According to SevenNet-0 (machine-learned potential), Ag2HgSnS3Se (Pc) has a conventional cell volume (Z = 2) of 431.8 Å³.

According to hybrid DFT (HSE06), WTi3N4 (Cmm2) has a conventional cell volume of 154.4 Å³, a number of formula units Z of 2 and a volume per atom of 9.651 Å³.

According to PET-OMAD-S (machine-learned potential), ordered In0.5Sc0.5N (P-4m2) has a conventional cell volume of 59.36 Å³ and a number of atoms in the cell of 4.

According to PET-OMat-S (machine-learned potential), CsK2Br3 (Immm) has a conventional cell volume (Z = 2) of 506.7 Å³.